Calculated properties

r²SCAN+rVV10 gives rhombohedral Bi4Y5Se [R-3m] a net moment of 0.00 μB/formula unit.
r²SCAN+D3(BJ) predicts that monoclinic SnVHfS6 [Cm] (remark: another spin order may be lower) has a net moment of 1.00 μB/formula unit.